When CuHg2GaSe3S [P1] is calculated with GGA-PBEsol, the volume of the conventional unit cell (Z = 1) is 193.9 Å³. When Sr2HfZrS6 [P21/c] is calculated with r2SCAN meta-GGA, the cell volume is 470.0 Å³, the number of formula units Z is 2 and the volume per atom is 23.50 Å³. When La4SiO2 [Cmcm] is calculated with r2SCAN meta-GGA, the volume of the conventional unit cell is 635.9 Å³, the number of formula units Z is 4 and the volume per atom is 22.71 Å³. When ZrRhIrAl [F-43m] is calculated with r2SCAN meta-GGA, the volume of the unit cell is 252.0 Å³ and the number of atoms in the cell is 16. We ran r²SCAN-L on WNi3Zn2 [P4/mmm] and found that its volume of the unit cell (6 atoms) is 73.96 Å³. We ran GGA-PBEsol on Ba3SrAu2O [Cmme] and found that its cell volume V is 857.8 Å³ and its number of atoms in the cell is 28. We ran BEEF-vdW on VTe2 [P63mc] and found that its unit cell volume is 165.4 Å³, its number of formula units Z is 2 and its volume per atom is 27.57 Å³. We ran GGA-PBEsol on LiTaFeSn [F-43m] and found that its cell volume is 225.7 Å³, its number of formula units Z is 4 and its volume per atom is 14.11 Å³. When ZnCdGeSiO6 [R3] is calculated with PET-OMat-S (machine-learned potential), the unit cell volume (hexagonal axes) is 320.7 Å³ and the number of formula units Z is 3. We ran PET-OMat-S (machine-learned potential) on NiAgCu4 [Cm] and found that its volume of the unit cell (12 atoms) is 151.0 Å³. When Pb4(BO3)2(SO4) [P21/c] is calculated with HSEsol, the unit cell volume is 980.6 Å³ and the number of atoms in the cell is 68. We ran r2SCAN meta-GGA on Mg2H(BH4)3 [Cc] and found that its unit cell volume (Z = 4) is 821.5 Å³. When MgMnSn [P4/nmm] is calculated with DFT-LDA, the cell volume V is 108.8 Å³ and the number of atoms in the cell is 6. We ran GGA-PBE on Tb2Cr6Fe6Ni5 [R-3m] and found that its unit cell volume (hexagonal axes, Z = 3) is 752.4 Å³ and its volume per atom is 13.20 Å³. When Li3Ba2TaN4 [C2/c] is calculated with HSE06 hybrid DFT, the cell volume is 611.7 Å³ and the number of formula units Z is 4. When NbWMoNi [F-43m] is calculated with GGA-PBE, the volume of the conventional unit cell is 245.6 Å³ and the number of atoms in the cell is 16. When Na2NbO2(AsO4) [C2/c] is calculated with r²SCANh, the unit-cell volume (80 atoms) is 1079 Å³. We ran GGA-PBEsol on RbTe [Pbam] and found that its cell volume V is 303.3 Å³ and its number of atoms in the cell is 8. We ran optB88-vdW on ReVS3Te [Pmn21] and found that its volume of the unit cell (12 atoms) is 236.6 Å³ and its volume per atom is 19.72 Å³. We ran r²SCAN+rVV10 on Tl2Te3 [Cc] and found that its conventional cell volume is 698.0 Å³, its number of atoms in the cell is 20 and its volume per atom is 34.90 Å³. We ran r²SCAN+U on NiMn2F6 [C2/m] and found that its volume of the unit cell (Z = 2) is 208.3 Å³. We ran SevenNet-0 (machine-learned potential) on ZnGeWO6 [P-31c] and found that its volume of the unit cell is 190.1 Å³ and its number of atoms in the cell is 18. We ran HSE06 hybrid DFT on PtS2 [P-3m1] and found that its volume of the unit cell is 70.50 Å³ and its number of atoms in the cell is 3. We ran r²SCAN+U on shcherbinaite (V2O5) and found that its unit cell volume (14 atoms) is 178.8 Å³ and its volume per atom is 12.77 Å³.